Calculated properties

## brucite-type H2CdO2
PBEsol on HSE06 bands with spin–orbit coupling results
300 K electron mobility averaged over x, y and z: 113.4 cm² V⁻¹ s⁻¹
in-plane (basal) electron mobility at 300 K: 128.7 cm² V⁻¹ s⁻¹
c-axis electron mobility μn (300 K): 82.67 cm² V⁻¹ s⁻¹
average electron mobility in the strained plane at 300 K: 128.7 cm² V⁻¹ s⁻¹
out-of-plane component of the electron mobility μn under in-plane strain (300 K): 82.67 cm² V⁻¹ s⁻¹